trigonal AlGaN2 (P3m1) was studied in PBE, where its unit-cell volume (4 atoms) equals 44.80 Å³ and its volume per atom equals 11.20 Å³.
Within HSEsol, orthorhombic V2Pd2GeSi (Pmc2_1) (remark: doubtful) is found to have a cell volume of 172.8 Å³, a number of atoms in the cell of 12 and a volume per atom of 14.40 Å³.
Within r2SCAN, orthorhombic HfVB2 (Amm2) is found to have a conventional cell volume (8 atoms) of 87.80 Å³.
Within LDA, NaAl2S3I (Cm) is found to have a unit cell volume of 349.8 Å³ and a number of formula units Z of 2.
K2NiF4-type barium orthostannate was studied in CHGNet 0.3.0 (machine-learned potential), where its unit cell volume equals 239.3 Å³ and its number of formula units Z equals 2.
hexagonal IrRhCu6 (P-6m2) was studied in r2SCAN, where its unit cell volume (8 atoms) equals 97.57 Å³ and its volume per atom equals 12.20 Å³.
Within r2SCAN, monoclinic Zr6ScGa2P3 (C2/m) is found to have a conventional cell volume (Z = 2) of 488.5 Å³.
Within HSE06, rhombohedral Y2InAlS6 (R3) is found to have a volume of the unit cell (hexagonal axes) of 665.4 Å³, a number of atoms in the cell of 30 and a volume per atom of 22.18 Å³.